Simulation summary

Task: estimate the r2SCAN result for B2Mg2O4Ti3 [R-3m].
Answer: unit-cell volume (hexagonal axes, 33 atoms) 306.6 Å³ and volume per atom 9.290 Å³

Q: What does r2SCAN+D3(BJ) give for CaO4Sr [I422]?
A: The unit-cell volume is 149.3 Å³ and the number of formula units Z is 2.

Task: estimate the SevenNet-0 (machine-learned potential) result for AlAs3Ga2 [Imm2].
Answer: unit-cell volume (12 atoms) 284.4 Å³

Task: estimate the PET-OMat-S (machine-learned potential) result for AlGaO8Os4 [F-43m].
Answer: unit-cell volume 659.9 Å³ and number of atoms in the cell 56

Q: What does r2SCAN+rVV10 give for CoIrNiPdSi2 [Pmm2]?
A: The unit-cell volume is 73.29 Å³ and the number of formula units Z is 1.

Q: What does r2SCAN give for zinc-blende manganese selenide [F-43m]?
A: The unit-cell volume (8 atoms) is 199.3 Å³.

Q: What does PBEsol give for MgMnPd6 [I4mm]?
A: The unit-cell volume (16 atoms) is 233.8 Å³.

Q: What does PBEsol give for B4InMn2W [Pmmm]?
A: The unit-cell volume (Z = 1) is 78.33 Å³.